Calculated properties

r2SCAN+U predicts that Ti6Nb17WO36 in P1 has a unit-cell volume (60 atoms) of 784.8 Å³ and a volume per atom of 13.08 Å³.
vdW-DF2 gives Ba2Ni2Pd2Sb3 in I-4m2 a unit cell volume of 497.9 Å³, a number of formula units Z of 2 and a volume per atom of 27.66 Å³.
PBEsol gives SrSc4Zn5 in P4/mmm a cell volume of 195.2 Å³ and a number of atoms in the cell of 10.
r2SCAN+rVV10 predicts that HgAs2O6 in P-31m, trigonal has a cell volume (Z = 1) of 103.0 Å³.
PBE gives 4H-zinc selenide a conventional cell volume of 189.2 Å³ and a number of formula units Z of 4.
r2SCAN+rVV10 gives ordered Na0.25Li0.75F in Pm-3m, cubic a unit-cell volume (8 atoms) of 73.38 Å³.
r2SCAN predicts that Ba2Pt3AuSi4 in P-4m2 has a volume of the conventional unit cell (10 atoms) of 200.0 Å³.
SevenNet-l3i5 (machine-learned potential) gives Nb4VRh5 in P4/mmm a unit cell volume (10 atoms) of 155.8 Å³.
r2SCAN+D3(BJ) gives P2S3 in R-3m a volume of the unit cell (hexagonal axes) of 268.5 Å³ and a number of formula units Z of 3.
PBE predicts that Nb5Ni4Cu4 in I4/m, tetragonal has a unit cell volume of 370.0 Å³, a number of atoms in the cell of 26 and a volume per atom of 14.23 Å³.
r2SCAN predicts that InAlMo2O8 in P-3m1, trigonal has a unit cell volume of 194.0 Å³, a number of formula units Z of 1 and a volume per atom of 16.17 Å³.
optB86b-vdW predicts that SrPbTeO6 in P312, trigonal has a unit cell volume of 138.6 Å³, a number of atoms in the cell of 9 and a volume per atom of 15.40 Å³.
PBEsol predicts that RbO8 in C2/m, monoclinic has a volume of the conventional unit cell (Z = 2) of 249.7 Å³.
LDA gives La5AgS8 in F-43m, cubic a unit cell volume (Z = 4) of 1601 Å³.
r2SCAN+rVV10 gives BaLaYSnOS in P4/nmm, tetragonal a unit cell volume (12 atoms) of 322.4 Å³.
r2SCAN+U+rVV10 gives nickel perrhenate in C2/m, monoclinic a unit-cell volume of 312.8 Å³ and a number of atoms in the cell of 22.
PET-MAD-S 1.6 (machine-learned potential) predicts that LiZn2GaAl in I-4m2, tetragonal has a cell volume V of 172.3 Å³, a number of formula units Z of 2 and a volume per atom of 17.23 Å³.
r2SCAN-L gives ZrNbC2 in R-3m, rhombohedral a volume of the conventional unit cell (hexagonal axes) of 145.2 Å³, a number of atoms in the cell of 12 and a volume per atom of 12.10 Å³.
r2SCAN gives ordered UAs0.5P0.5 in P6_3/mmc, hexagonal a unit cell volume of 197.0 Å³ and a number of atoms in the cell of 8.
r2SCAN+rVV10 gives Bi6Cd3Te2Cl8 in C2/m, monoclinic a cell volume (38 atoms) of 1143 Å³ and a volume per atom of 30.09 Å³.
r2SCAN predicts that Ga2NP in Pmc2_1, orthorhombic has a unit-cell volume of 123.4 Å³ and a number of atoms in the cell of 8.
r2SCAN gives dicalcium aluminate in Pbam, orthorhombic a volume of the conventional unit cell of 195.7 Å³ and a number of atoms in the cell of 18.
PBEsol gives monoclinic BaCO3 in P21/m a cell volume of 153.4 Å³ and a number of atoms in the cell of 10.
r2SCAN gives Dy3HfN4 in Cmmm, orthorhombic a unit-cell volume of 218.2 Å³ and a number of formula units Z of 2.